Calculated properties

C₁₀H₆N₂O₄ [#2], H monovacancy, on the 2i (0.07, 0.11, 0.45) site | HSE | donor level (1+/0) above E_v: 0.75 eV | donor level (1+/0) below E_c: 2.09 eV | acceptor level (0/1-) above E_v: 2.68 eV | acceptor level (0/1-) below E_c: 0.15 eV